DFT results

Li2BaSiO4 in P6_3cm, #185
functional: DFT (r2SCAN)
powder SHG coefficient: 0.87 pm/V
maximum SHG coefficient d for parallel pump and harmonic polarizations: 2.04 pm/V
Miller's rule coefficient Δ: 0.123 pm/V

D0a TaNi3(001)/fcc Cu(100), coincidence cell 3
functional: r2SCAN+rVV10
interface separation energy: 3.86 J/m^2
minimum atom–atom distance between film and substrate: 2.37 Å
interfacial contact potential: 0.311 eV

orthorhombic ZnSiN2(010) on top of rhombohedral Bi2Te2Se(0001)
functional: r2SCAN+rVV10 with HSE06 band edges
valence band discontinuity ΔEv (positive if higher in the film): -1.34 eV
conduction band discontinuity ΔEc (positive if higher in the film): 3.24 eV

Cs2MnBr4 in Pnma, #62
functional: r2SCAN+U+rVV10 and HSE06
high-frequency dielectric constant: 2.82
ε0 − ε∞: 4.60
refr. index: 1.68
Δn: 0.023
sub-bandgap reflectance: 0.064
electronic polarizability αe: 24.0 Å³ per formula unit

V6Fe7 in R-3m, #166, (11-20) surface
functional: DFT (r2SCAN)
workfunction: 4.21 eV

ScNiRhPt in Pmmm, #47
functional: DFT (r2SCAN)
3d orbital population per Sc atom (occupied states): 1.9
scandium 3d band centre (filled states only, Fermi level at zero): -2.71 eV
3d orbital population per Ni atom (occupied states): 8.8
nickel 3d band centre (filled states only, Fermi level at zero): -1.73 eV
4d orbital population per Rh atom (occupied states): 8.4
rhodium 4d band centre (filled states only, Fermi level at zero): -2.34 eV

FeAuI4 in I-4, #82
functional: r2SCAN+U+rVV10
maximum sphere-projected spin moment: 3.78 μB

SrCa4Si2 in P4/nmm
functional: DFT (r2SCAN)
enthalpy of formation: -0.35 eV atom⁻¹